{"compound": "amorphous Hf91Sc9 oxynitride with 29% N", "method": "r²SCAN+rVV10", "remark": "a learned potential made the glass", "harmonic cV at 100 K [J/g·K]": 0.113, "harmonic cV at 150 K [J/g·K]": 0.167, "harmonic cV at 200 K [J/g·K]": 0.209, "harmonic cV at 250 K [J/g·K]": 0.241, "harmonic cV at room temperature [J/g·K]": 0.265, "harmonic cV at 400 K [J/g·K]": 0.295}
{"compound": "Sn10Ge50Sb10Te30 glass", "method": "r²SCAN+rVV10", "remark": "a learned potential made the glass", "harmonic cV at 100 K [J/g·K]": 0.189, "harmonic cV at 150 K [J/g·K]": 0.219, "harmonic cV at 200 K [J/g·K]": 0.232, "harmonic cV at 250 K [J/g·K]": 0.239, "harmonic cV at room temperature [J/g·K]": 0.243, "harmonic cV at 400 K [J/g·K]": 0.247}
{"compound": "60In2O3-40HfO2 glass (mol%)", "method": "r²SCAN+rVV10", "remark": "a learned potential made the glass", "harmonic cV at 100 K [J/g·K]": 0.151, "harmonic cV at 150 K [J/g·K]": 0.217, "harmonic cV at 200 K [J/g·K]": 0.267, "harmonic cV at 250 K [J/g·K]": 0.304, "harmonic cV at room temperature [J/g·K]": 0.330, "harmonic cV at 400 K [J/g·K]": 0.362}
{"compound": "amorphous Sb20As10Se53Te17", "method": "r²SCAN+rVV10", "remark": "a learned potential made the glass", "harmonic cV at 500 K [J/g·K]": 0.258, "harmonic cV at 600 K [J/g·K]": 0.259}